At the r²SCAN level, Y2MgSnC (space group P4/mmm) shows an average Bader volume of Y of 16.2 Å^3, an average Bader volume of Mg of 6.8 Å^3, an average Bader volume of Sn of 45.5 Å^3 and an average Bader volume of C of 22.5 Å^3. According to r²SCAN, rhombohedral In$_7$PAs$_6$ (space group R3m) (at 8 GPa) has a lattice constant a of 4.150 angstrom, a c lattice constant of 71.15 angstrom, a volumetric mass density of 6.029 g/cm3, an average nearest-neighbor distance of 2.535 angstrom, a shortest As–X distance (X in the first shell) of 2.547 angstrom and a longest As–neighbour distance in the first coordination sphere of 2.555 angstrom. At the r²SCAN level, chalcopyrite ZnGeAs$_2$ shows a Ge NQCC (absolute value) of 0.899 MHz, a highest zero-field quadrupole resonance frequency of the Ge nuclei of 0.150 MHz, an electric field gradient (EFG) V$_{zz}$ at arsenic nuclei of -18.1 ×10²¹ V/m², an electric field gradient asymmetry η at the arsenic nucleus of 0.72, an As NQCC (absolute value) of 136 MHz and a highest zero-field quadrupole resonance frequency of the As nuclei of 73.7 MHz. According to r²SCAN, monoclinic Sc$_3$Te$_2$S$_2$ (space group C2/m) (at a temperature of 300 K) has a median free path of the heat carriers of 44 nm, a median group speed of heat-conducting phonon modes of 2.4 km/s and a median phonon lifetime (heat-carrying modes) of 17 ps. According to r²SCAN, monoclinic In$_2$AgMg$_6$ (space group C2/m) has a small-sphere absorption in water over the 400–700 nm range of 6.7 μm²/μm³ and a small-sphere absorption in water over the 700–1350 nm range of 1.8 μm²/μm³. At the r²SCAN level, rhombohedral CuCdSr$_2$ (space group R3m) shows a basal-plane resistivity due to electron-phonon scattering at 300 K of 17.22 μΩ cm, a c-axis resistivity due to electron-phonon scattering at 300 K of 17.45 μΩ cm, a λ$_e$-ph of 0.280 and a conduction-electron mean free path at 300 K of 10.54 nm. According to LDA, hexagonal LiBC (space group P-6m2) has a density of states N(E) averaged over approximately E$_F$ ± 0.2 eV of 0.051 states/eV per atom. At the r²SCAN level, Ti3Mn2Ir (space group P4/mmm) shows a volume per atom of 13.7 Å3/atom. At the r²SCAN level, Na3Fe2Se4 (space group Pnma) shows a n(Fe 3d) per atom summed over filled states of 6.3, an occupied Fe 3d band center relative to the valence band maximum of -3.29 eV, a n(Se 4p) per atom summed over filled states of 5.0 and an occupied Se 4p band center relative to the valence band maximum of -2.23 eV. At the r²SCAN level, Sc2InGa2 (space group P4/mbm) shows a single-crystal elastic constant C11 of 151 GPa, a single-crystal elastic constant C12 of 53.4 GPa, a single-crystal elastic constant C13 of 55.3 GPa, a single-crystal elastic constant C33 of 127 GPa, a single-crystal elastic constant C44 of 71.5 GPa and a single-crystal elastic constant C66 of 48.5 GPa. According to r²SCAN, the (010) face of orthorhombic MnTb$_3$B$_7$ (space group Cmcm) (terminated by 2 B over Tb and, on the other side, terminated by 2 B over 2 Tb) has a mean E$_{surf}$ of 1.83 J/m^2 and a mean surface stress (f$_{xx}$ + f$_{yy}$)/2 (tension positive) of 3.5 N/m. According to r²SCAN, orthorhombic CuYO$_3$ (space group Pbcm) (at a temperature of 300 K) has a median free path of the heat carriers of 56 nm, a median group speed of heat-conducting phonon modes of 3.4 km/s and a median phonon lifetime (heat-carrying modes) of 14 ps. At the HSE12s level, orthorhombic Zn$_3$Ag$_3$Pd$_2$CoSc$_3$ (space group Imm2) shows a calculated bandgap energy of 0.00 eV. According to r²SCAN with HSE06 band edges, a native S interstitial in trigonal Mg$_2$SrS$_3$ (space group P-3m1) (Δμ at the growth limit of lowest defect ΔH$_f$) has a formation energy at the VBM for charge state +2 of 0.34 eV, a formation energy at the VBM for charge state +1 of 0.40 eV, a formation energy at the VBM for charge state 0 of 0.95 eV and a formation energy at the VBM for charge state -2 of 8.64 eV. According to r²SCAN+rVV10, a film of V$_3$Sb(100) on Ti(0001) has a work of separation W$_{sep}$ of 4.20 J/m^2, a shortest interatomic distance across the interface of 2.18 angstrom and a junction contact potential of -1.02 eV. According to r²SCAN, monoclinic La$_4$GeAsSe$_2$ (space group P2/m) has a volume per atom of 29.6 Å3/atom.